First-principles data

DFT-r2SCAN gives KBaNbO4 (Cm) a calculated band gap of 2.34 eV.
DFT-HSE06 gives F6HfHg (P-31c, no. 163) a calculated band gap of 5.82 eV.
r2SCAN+D4 gives I4La2Te (P21/m, no. 11) a calculated band gap of 1.73 eV.
DFT-HSE06 predicts that pyrochlore-type La2O7Zr2 has a calculated band gap of 5.60 eV.